Computed values

Task: estimate the r²SCAN result for (H3O)H2SO4(HSO4)·H2O (P1).
Answer: total spin moment 0.00 μB per formula unit

Task: estimate the TPSS result for HfMo2IrO8 (C2/m) (remark: another spin order may be lower).
Answer: total magnetic moment per formula unit 2.99 μB

Task: estimate the r²SCAN result for β′-AuZn.
Answer: total spin moment 0.00 μB/formula unit

Q: What does r²SCAN give for W3Fe3N (Fd-3m)?
A: The magnetic moment is 8.04 μB per formula unit.

Task: estimate the r2SCAN+rVV10 result for bismuth tellurochloride (P6_3mc).
Answer: total magnetic moment 0.00 μB/formula unit

Task: estimate the r²SCAN result for Rb2SrTc2O5F2 (I4/mmm).
Answer: magnetic moment 0.00 μB per formula unit

Q: What does r²SCAN give for HfNiGa (Pnma)?
A: The magnetic moment per formula unit is 0.00 μB.

Task: estimate the r²SCAN result for ZrMn6AlIn4Sn (P-6m2) (remark: another spin order may be lower).
Answer: net magnetic moment 20.71 μB/formula unit

Q: What does r²SCAN give for VMoCo8 (P4/m) (remark: doubtful; another spin order may be lower)?
A: The net magnetic moment is 11.83 μB/formula unit.

Q: What does r2SCAN+rVV10 give for Ga4Se3S (R3m)?
A: The total spin moment is 0.00 μB per formula unit.

Task: estimate the HISS result for Mn3Pb (Pm-3m) (remark: not the ground state).
Answer: net magnetic moment 13.76 μB/formula unit

Task: estimate the r2SCAN+rVV10 result for Ba2NF (P-3m1).
Answer: total magnetic moment 0.00 μB/formula unit